First-principles data

When a Pt3Ga contact on AlGaAs2(001) is calculated with r²SCAN, the interface energy is 0.04 J/m².
We ran r²SCAN on a ZrNi2Si2 contact on ZnO(000-1) and found that its interface energy is -1.55 J/m².